DFT results

Ag2HgGeTe2S2 [C2], S vacancy, in the growth that favours it most / r²SCAN+rVV10 with HSE06 band edges (remark: further charges may be stable) / defect formation enthalpy with the Fermi energy at midgap 0.86 eV
AgISe3 [Pmna] / r²SCAN+rVV10 / r.m.s. amplitude of vibration of silver parallel to the a axis at 298 K 0.167 Å / Ag rms displacement from equilibrium along b, ⟨u_b²⟩^(1/2), at 298 K 0.209 Å / Ag c-axis RMS displacement at 298 K 0.190 Å / r.m.s. amplitude of vibration of selenium parallel to the a axis at 298 K 0.137 Å / Se rms displacement from equilibrium along b, ⟨u_b²⟩^(1/2), at 298 K 0.168 Å / Se c-axis RMS displacement at 298 K 0.141 Å
La2Ni4Ge3P [P-4m2] / DFT (r2SCAN) / calculated band gap 0.0 eV
O9ScSr3V2 [P-3m1] / r²SCAN+U / 4d-projected local density of states at the Fermi level per eV per strontium atom 0.020 / 3d-projected local density of states at the Fermi level per eV per scandium atom 0.068 / 3d-projected local density of states at the Fermi level per eV per vanadium atom 0.95 / 2p-projected local density of states at the Fermi level per eV per oxygen atom 0.059